Simulation summary

crystal & space group & theory & remark & magnetic moment [μB/formula unit] \\
\hline
Y₂Cu₂Zn & Immm, #71 & GGA-PBEsol & - & 0.00 \\
ScBeAl & Cmcm & GGA-PBE & - & 0.00 \\
Sc₄Zr₂Nb₄SnC₈ & P2/m, #10 & r²SCAN & - & 0.00 \\
LuIrB₄ & Cmmm, #65 & r²SCAN & - & 0.00 \\
La₃Sc₂Zn₃ & Immm, #71 & r²SCAN & - & 0.00 \\
Zn₃In₂O₆ & P2₁/m, #11 & r²SCAN & - & 0.00 \\
IrRhCoNi & R3m, #160 & GGA-PBEsol & other calculations of this phase find no net moment & 2.39 \\
V3Se2S2 & Cm & PBEsol+SOC & another spin order may be lower & 1.98 \\
LuMg₂Cr₃S₈ & R3̄m, #166 & r²SCAN & - & 0.00 \\
Sr₂NiH₄ & C2/c, #15 & r²SCAN & - & 0.00 \\
LiCuAl₄ & I4/mmm, #139 & r²SCAN & - & 0.00 \\
NiPt & R-3m & DFT-LDA & - & 0.92 \\